Within r2SCAN+U, WO2 (P4_2/mnm, #136) is found to have an absorption of a small sphere in water (400 to 700 nm) of 13 μm²/μm³ and an absorption of a small sphere in water (700 to 1350 nm) of 11 μm²/μm³.
Within r²SCAN, AlGaBa (C2, #5) is found to have a plasma frequency of 3.11 eV, a rms Fermi velocity of 6.35 ×10⁵ m/s, a resistivity times mean free path of 33.0 ×10⁻¹⁶ Ω m², a lowest plasma frequency of 2.62 eV, a highest plasma frequency of 3.63 eV and a resistivity times mean free path along best axis of 23.7 ×10⁻¹⁶ Ω m².
SrCaZn2Sn2 (P3m1) was studied in r²SCAN (remark: doubtful: it relaxed to a cell whose proportions differ from the given one's by over 8%; without LO-TO splitting), where its highest zone-center phonon equals 199 cm-1.
Within r²SCAN, Rh3CuSr2O8 (Cm, #8) is found to have a magnetic moment of 0.0 μB/atom.
Ag2Ni2CoRh (Cm, #8) was studied in GGA-PBEsol, where its density of states within about 0.2 eV of the Fermi level equals 1.196 states/eV per atom, its spin polarisation near the Fermi level equals -57.34 % and its largest spin moment on one atom equals 1.851 μB.
Al6NbHf (P4/mmm, #123) was studied in r²SCAN, where its mean Bader basin volume (Hf) equals 16.9 Å³, its mean Bader basin volume (Nb) equals 20.7 Å³ and its mean Bader basin volume (Al) equals 15.6 Å³.
YZrNi4Al2 (P-6m2) was studied in r2SCAN+rVV10, where its formation energy equals -0.6 eV/atom.
Within r2SCAN+rVV10 with HSE06 band edges, a tellurium-on-gallium antisite defect in Ga2Te3 (Cc, #9) (lattice site 4a (0.03 0.25 0.5), growth environment most favourable for its incorporation) is found to have a formation energy with Fermi level in mid gap of 1.17 eV.